Calculated properties

bismuth monotelluride in Fm3̄m | G0W0 from r2SCAN | hot-electron lifetime at 2 eV (G0W0): 4.6 fs | inelastic mean free path of electrons at 2 eV from one-shot GW: 6.9 nm | inelastic mean free path of electrons at 5 eV from one-shot GW: 2.7 nm | hot-hole lifetime at 2 eV (G0W0): 14.1 fs | G0W0 hole inelastic mean free path at 2 eV: 11.4 nm